Simulation summary

Calculations on difluorochloronium hexafluoroarsenate [C2/c] with r2SCAN+rVV10 yield a band gap pressure coefficient of -51.9 meV/GPa, a calculated volumetric deformation potential of the energy gap of 0.75 eV, a calculated rate of change of the minimum vertical gap with the natural logarithm of volume of 0.85 eV and an incompressibility K of 14.4 GPa.
With DFT-r2SCAN, we obtain for Ba2RuO2Se2 [C2/m] a band gap pressure coefficient of 28.4 meV/GPa, a calculated volumetric deformation potential of the energy gap of -1.52 eV, a calculated rate of change of the minimum vertical gap with the natural logarithm of volume of -1.58 eV, a log-log slope of magnetic moment versus volume of 0.24 and an incompressibility K of 53.3 GPa.
With DFT-r2SCAN, we obtain for NaBa3Ir2O9 [P63/mmc] a band gap pressure coefficient of 6.7 meV/GPa, a calculated volumetric deformation potential of the energy gap of -0.61 eV, a calculated rate of change of the minimum vertical gap with the natural logarithm of volume of -0.90 eV, a log-log slope of magnetic moment versus volume of 0.19 and an incompressibility K of 91.1 GPa.
With r2SCAN+U, we obtain for Ba2CaCo2O6 [R-3m] a band gap pressure coefficient of -15.5 meV/GPa, a calculated volumetric deformation potential of the energy gap of 1.06 eV, a calculated rate of change of the minimum vertical gap with the natural logarithm of volume of 1.16 eV, a log-log slope of magnetic moment versus volume of 0.04 and an incompressibility K of 68.4 GPa.
Calculations on Sr4GaMoO8 [Cmmm] with r2SCAN+U yield a band gap pressure coefficient of 2.4 meV/GPa, a calculated volumetric deformation potential of the energy gap of -0.32 eV, a calculated rate of change of the minimum vertical gap with the natural logarithm of volume of -0.32 eV, a log-log slope of magnetic moment versus volume of 0.16 and an incompressibility K of 133 GPa.
Calculations on K2Se2 [P-62m] with r2SCAN+rVV10 yield a band gap pressure coefficient of -45.6 meV/GPa, a calculated volumetric deformation potential of the energy gap of 0.87 eV, a calculated rate of change of the minimum vertical gap with the natural logarithm of volume of -0.48 eV and an incompressibility K of 19.1 GPa.
With r2SCAN+rVV10, we obtain for hexagonal sodium antimonide a band gap pressure coefficient of 127 meV/GPa, a calculated volumetric deformation potential of the energy gap of -2.76 eV, a calculated rate of change of the minimum vertical gap with the natural logarithm of volume of -2.76 eV and an incompressibility K of 21.8 GPa.
Calculations on LaTa3O9 [C2/m] with DFT-r2SCAN yield a band gap pressure coefficient of 10.5 meV/GPa, a calculated volumetric deformation potential of the energy gap of -2.33 eV and an incompressibility K of 221 GPa.
Calculations on KNbO(P2O7) [P21/c] with DFT-r2SCAN yield a band gap pressure coefficient of 49.2 meV/GPa, a calculated volumetric deformation potential of the energy gap of -1.51 eV, a calculated rate of change of the minimum vertical gap with the natural logarithm of volume of -1.84 eV and an incompressibility K of 30.7 GPa.
With DFT-r2SCAN, we obtain for CuIrS2 [R-3m] a band gap pressure coefficient of 2.6 meV/GPa, a calculated volumetric deformation potential of the energy gap of -0.31 eV, a calculated rate of change of the minimum vertical gap with the natural logarithm of volume of 0.46 eV and an incompressibility K of 118 GPa.
Calculations on C13H9CoN5O5 [C2/c] with r2SCAN+rVV10 yield a band gap pressure coefficient of -29.3 meV/GPa, a calculated volumetric deformation potential of the energy gap of 0.73 eV, a calculated rate of change of the minimum vertical gap with the natural logarithm of volume of 0.74 eV, a log-log slope of magnetic moment versus volume of -0.02 and an incompressibility K of 25.1 GPa.
With DFT-r2SCAN, we obtain for YAlF6 [Fm-3m] a band gap pressure coefficient of 33.7 meV/GPa, a calculated volumetric deformation potential of the energy gap of -3.38 eV, a calculated rate of change of the minimum vertical gap with the natural logarithm of volume of -3.38 eV and an incompressibility K of 100 GPa.
Calculations on BaCa3Se4 [P4/mmm] with r2SCAN+rVV10 yield a band gap pressure coefficient of -50.7 meV/GPa, a calculated volumetric deformation potential of the energy gap of 2.46 eV, a calculated rate of change of the minimum vertical gap with the natural logarithm of volume of 2.46 eV and an incompressibility K of 48.5 GPa.
With r2SCAN+U, we obtain for cobalt ultraphosphate [P21/c] a band gap pressure coefficient of -25.2 meV/GPa, a calculated volumetric deformation potential of the energy gap of 1.02 eV, a calculated rate of change of the minimum vertical gap with the natural logarithm of volume of 1.57 eV, a log-log slope of magnetic moment versus volume of -0.01 and an incompressibility K of 40.4 GPa.
With r2SCAN+rVV10, we obtain for PS2F [Pnna] a band gap pressure coefficient of -116 meV/GPa, a calculated volumetric deformation potential of the energy gap of 1.39 eV, a calculated rate of change of the minimum vertical gap with the natural logarithm of volume of 1.43 eV and an incompressibility K of 12.0 GPa.
With r2SCAN+rVV10, we obtain for BaAs [P-62m] a band gap pressure coefficient of 15.6 meV/GPa, a calculated volumetric deformation potential of the energy gap of -0.59 eV, a calculated rate of change of the minimum vertical gap with the natural logarithm of volume of 0.61 eV and an incompressibility K of 37.9 GPa.